Simulation summary

DFT-r2SCAN run on HfFeSb (hafnium iron antimonide) (#216) finished: calculated total gap width in the non-metallic spin channel = 0.64 eV
DFT-r2SCAN run on CuNiF5 (copper nickel fluoride) (#2) finished: calculated total gap width in the non-metallic spin channel = 1.51 eV